According to DFT-r2SCAN, tetragonal ScRh4In3 (space group No. 139) has a plasma frequency of 3.93 eV, a rms Fermi velocity of 5.13 ×10⁵ m/s, a resistivity times mean free path of 18.6 ×10⁻¹⁶ Ω m², a lowest plasma frequency of 3.12 eV, a highest plasma frequency of 4.28 eV and a resistivity times mean free path along best axis of 15.4 ×10⁻¹⁶ Ω m². According to DFT-r2SCAN, MgMoB4 (space group P6/mmm) has a bulk modulus of 214 GPa.